Zn₂LuSbO₆ (R3) by PBEsol -> second-order elastic constant C13 109.3 GPa, second-order elastic constant C33 220.6 GPa, second-order elastic constant C44 70.34 GPa, polycrystalline Poisson's ratio ν (Hill average) 0.315, longitudinal sound speed in the polycrystalline material 5.881 km/s, transverse wave speed cT in a polycrystalline solid 3.054 km/s
InScNa₂Br₆ (R3) by PBEsol -> second-order elastic constant C13 14.14 GPa, second-order elastic constant C33 24.51 GPa, second-order elastic constant C44 8.10 GPa, polycrystalline Poisson's ratio ν (Hill average) 0.349, longitudinal sound speed in the polycrystalline material 2.646 km/s, transverse wave speed cT in a polycrystalline solid 1.274 km/s
Al₂VZr (I4/mmm) by PBEsol -> second-order elastic constant C13 95.67 GPa, second-order elastic constant C33 172.5 GPa, second-order elastic constant C44 101.7 GPa, direction-averaged Drude plasma frequency 4.345 eV, basal-plane Drude plasma energy ħω_p 4.266 eV, ωp ∥ c 4.498 eV
Mg2ScSn (P4/mmm) by SOGGA -> second-order elastic constant C13 29.86 GPa, second-order elastic constant C33 110.8 GPa, second-order elastic constant C44 52.95 GPa, polycrystalline Poisson's ratio ν (Hill average) 0.200, longitudinal sound speed in the polycrystalline material 5.442 km/s, transverse wave speed cT in a polycrystalline solid 3.331 km/s
ZnK₂SiS₄ (I-4) by PBEsol -> second-order elastic constant C13 25.01 GPa, second-order elastic constant C33 30.43 GPa, second-order elastic constant C44 17.97 GPa, polycrystalline Poisson's ratio ν (Hill average) 0.319, longitudinal sound speed in the polycrystalline material 4.469 km/s, transverse wave speed cT in a polycrystalline solid 2.306 km/s
Ba2PdH4 (I4/mmm) by HSE06 -> second-order elastic constant C13 17.47 GPa, second-order elastic constant C33 52.00 GPa, second-order elastic constant C44 4.70 GPa, polycrystalline Poisson's ratio ν (Hill average) 0.335, longitudinal sound speed in the polycrystalline material 3.006 km/s, transverse wave speed cT in a polycrystalline solid 1.498 km/s
AuCuCs₂Br₆ (I4/mmm) by PBEsol -> second-order elastic constant C13 5.65 GPa, second-order elastic constant C33 29.78 GPa, second-order elastic constant C44 6.21 GPa, polycrystalline Poisson's ratio ν (Hill average) 0.274, longitudinal sound speed in the polycrystalline material 2.256 km/s, transverse wave speed cT in a polycrystalline solid 1.259 km/s